First-principles data

Formula  Symmetry  Method  Result
Pd4Ti4Zn  I4/mmm  r2SCAN  average atomic basin volume of titanium from Bader analysis 11.8 Å3; average atomic basin volume of palladium from Bader analysis 19.1 Å3; average atomic basin volume of zinc from Bader analysis 13.2 Å3
CsMnNa2O4  I-42m  r²SCAN+U  average atomic basin volume of cesium from Bader analysis 32.3 Å3; average atomic basin volume of sodium from Bader analysis 9.4 Å3; average atomic basin volume of manganese from Bader analysis 7.9 Å3; average atomic basin volume of oxygen from Bader analysis 18.2 Å3
Fe3In2La12  I4/mmm  r2SCAN  average atomic basin volume of lanthanum from Bader analysis 31.1 Å3; average atomic basin volume of iron from Bader analysis 27.3 Å3; average atomic basin volume of indium from Bader analysis 45.2 Å3
BaGa2In6  P4/mmm  r2SCAN  average atomic basin volume of barium from Bader analysis 28.2 Å3; average atomic basin volume of indium from Bader analysis 26.6 Å3; average atomic basin volume of gallium from Bader analysis 24.6 Å3
Hf4In3Mn  P4/mmm  r2SCAN  average atomic basin volume of hafnium from Bader analysis 18.4 Å3; average atomic basin volume of manganese from Bader analysis 18.3 Å3; average atomic basin volume of indium from Bader analysis 24.5 Å3
AgCo2Zr2  P4/mbm  r2SCAN  average atomic basin volume of zirconium from Bader analysis 14.3 Å3; average atomic basin volume of cobalt from Bader analysis 16.8 Å3; average atomic basin volume of silver from Bader analysis 21.4 Å3
F5Na2Zn  Immm  r2SCAN  average atomic basin volume of sodium from Bader analysis 8.8 Å3; average atomic basin volume of zinc from Bader analysis 7.2 Å3; average atomic basin volume of fluorine from Bader analysis 15.5 Å3
CsScTeSe  R3m  r²SCAN+rVV10  average atomic basin volume of cesium from Bader analysis 36.4 Å3; average atomic basin volume of scandium from Bader analysis 11.6 Å3; average atomic basin volume of tellurium from Bader analysis 43.2 Å3; average atomic basin volume of selenium from Bader analysis 36.4 Å3
Al2BCaFe2  P4/mmm  r2SCAN  average atomic basin volume of calcium from Bader analysis 13.4 Å3; average atomic basin volume of iron from Bader analysis 17.7 Å3; average atomic basin volume of aluminum from Bader analysis 15.1 Å3; average atomic basin volume of boron from Bader analysis 11.6 Å3
C16H16N6  P2_1/c  r²SCAN+rVV10  average atomic basin volume of carbon from Bader analysis 8.6 Å3; average atomic basin volume of hydrogen from Bader analysis 6.4 Å3; average atomic basin volume of nitrogen from Bader analysis 13.7 Å3
MgScGaS4  Imma  r2SCAN  average atomic basin volume of magnesium from Bader analysis 5.5 Å3; average atomic basin volume of scandium from Bader analysis 9.9 Å3; average atomic basin volume of gallium from Bader analysis 12.9 Å3; average atomic basin volume of sulfur from Bader analysis 28.2 Å3
Na2PdAuIn4  Amm2  r2SCAN  average atomic basin volume of sodium from Bader analysis 9.4 Å3; average atomic basin volume of palladium from Bader analysis 25.6 Å3; average atomic basin volume of gold from Bader analysis 29.4 Å3; average atomic basin volume of indium from Bader analysis 26.7 Å3
AlCrIn2S6  C2/c  r2SCAN  average atomic basin volume of indium from Bader analysis 18.3 Å3; average atomic basin volume of aluminum from Bader analysis 4.7 Å3; average atomic basin volume of chromium from Bader analysis 10.1 Å3; average atomic basin volume of sulfur from Bader analysis 26.3 Å3
AlOSr3  Pm-3m  r²SCAN+rVV10  average atomic basin volume of strontium from Bader analysis 21.3 Å3; average atomic basin volume of aluminum from Bader analysis 55.6 Å3; average atomic basin volume of oxygen from Bader analysis 17.0 Å3
Pt3Rb2S6U  Fmmm  r2SCAN  average atomic basin volume of rubidium from Bader analysis 28.4 Å3; average atomic basin volume of platinum from Bader analysis 21.6 Å3; average atomic basin volume of uranium from Bader analysis 18.8 Å3; average atomic basin volume of sulfur from Bader analysis 27.3 Å3
FrI2Tl  R-3m  r²SCAN+rVV10  average atomic basin volume of francium from Bader analysis 46.8 Å3; average atomic basin volume of thallium from Bader analysis 35.2 Å3; average atomic basin volume of iodine from Bader analysis 57.0 Å3